r2SCAN+U predicts that triclinic GaV2O5 in P-1 has an E above hull of 1 meV/atom and a crystal density of 5.09 g/cm³.

r2SCAN gives Na4P2S6 in C2/m an E above hull of 0.0 meV/atom, a cohesive energy of 3.41 eV atom⁻¹ and a crystal density of 2.11 g/cm³.

r2SCAN+U predicts that monoclinic Rb2KUO4 in C2/m has an E above hull of 0.0 meV/atom and a crystal density of 5.72 g/cm³.

r2SCAN+rVV10 gives Ba5Sb2 in C2/c an E above hull of 25 meV/atom, a cohesive energy of 3.33 eV atom⁻¹, a crystal density of 4.66 g/cm³ and a SOC-corrected formation energy of -0.939 eV atom⁻¹.

r2SCAN gives clinoenstatite (MgSiO3) in P21/c an E above hull of 0.0 meV/atom, a cohesive energy of 6.05 eV atom⁻¹ and a crystal density of 3.21 g/cm³. Experimentally, MgSiO3 (P21/c) has a density of 3.19 g/cm³ (clinoenstatite, theoretical density).

r2SCAN predicts that trigonal Ag6Cu3F14 in P3 has an E above hull of 126 meV/atom, a cohesive energy of 3.16 eV atom⁻¹ and a crystal density of 5.78 g/cm³.

r2SCAN predicts that orthorhombic YCuMgSe3 in Cmcm has an E above hull of 104 meV/atom, a cohesive energy of 4.23 eV atom⁻¹ and a crystal density of 5.23 g/cm³.

r2SCAN predicts that tetragonal RbCuO in I4/mmm has an E above hull of 0.0 meV/atom, a cohesive energy of 3.55 eV atom⁻¹ and a crystal density of 4.19 g/cm³.

r2SCAN+rVV10 predicts that monoclinic RbIn2TaBr8 in P2/m has an E above hull of 92 meV/atom, a cohesive energy of 3.27 eV atom⁻¹, a crystal density of 4.61 g/cm³ and a SOC-corrected formation energy of -1.071 eV atom⁻¹.

r2SCAN+rVV10 predicts that Ra3MnPaS6 in R-3c has an E above hull of 0.0 meV/atom, a cohesive energy of 5.13 eV atom⁻¹, a crystal density of 6.32 g/cm³ and a SOC-corrected formation energy of -2.049 eV atom⁻¹.

r2SCAN+U predicts that monoclinic AgCuF3 in P21/c has an E above hull of 0.0 meV/atom and a crystal density of 6.01 g/cm³.

r2SCAN gives monoclinic Sr2TaNiS5 in P21 an E above hull of 82 meV/atom, a cohesive energy of 4.99 eV atom⁻¹, a crystal density of 4.94 g/cm³ and a SOC-corrected formation energy of -1.543 eV atom⁻¹.